triclinic lead iron chromium fluoride (PbFeCr2F8) in P-1, no. 2 by r2SCAN+U => μ_0M_s 0.28 T
orthorhombic Ce5Ir4 intermetallic in Pnma, no. 62 by r²SCAN => μ_0M_s 0.19 T, spin polarization at E_F 49 %
monoclinic lithium silver cerium chloride (LiAg2CeCl8) in P2/m, no. 10 by r2SCAN+rVV10 => μ_0M_s 0.040 T
tetragonal Al2Co5GeB2 in P4/mbm, no. 127 by r²SCAN => μ_0M_s 0.19 T, spin polarization at E_F 39 %
tetragonal TcCePO in P4/nmm, no. 129 by r²SCAN => μ_0M_s 0.074 T, spin polarization at E_F 67 %
tetragonal Ti2ZnAl intermetallic in P4/mmm, no. 123 by r²SCAN => μ_0M_s 0.36 T, spin polarization at E_F 29 %
Ce2Br5Cl in Pm by r2SCAN+U => μ_0M_s 0.096 T
EuHfSi2O7 in C2 by r²SCAN => μ_0M_s 0.58 T
Tl2Y2PaS6 in C2/m by r2SCAN+rVV10 => μ_0M_s 0.037 T
rhombohedral YCrB2O6 in R-3, no. 148 by r2SCAN+U => μ_0M_s 0.34 T
monoclinic rubidium cerium neptunium sulfide (Rb2Ce2NpS6) in C2/m, no. 12 by r2SCAN+rVV10 => μ_0M_s 0.17 T
orthorhombic silver copper oxide (AgCuO2) in Pmmm, no. 47 by r²SCAN => μ_0M_s 0.041 T, spin polarization at E_F 14 %
triclinic indium plutonium tin bromide (InPuSn2Br8) in P-1, no. 2 by r2SCAN+U => μ_0M_s 0.13 T
rhombohedral silver thorium bromide (Ag3ThBr8) in R-3m, no. 166 by r2SCAN+rVV10 => μ_0M_s 0.033 T, spin polarization at E_F -92 %
FeCo2Ga4 in I4/mmm by r²SCAN => μ_0M_s 0.028 T, spin polarization at E_F -64 %
rhombohedral scandium magnesium boride (ScMgB) in R-3m, no. 166 by r²SCAN => μ_0M_s 0.085 T, spin polarization at E_F 3 %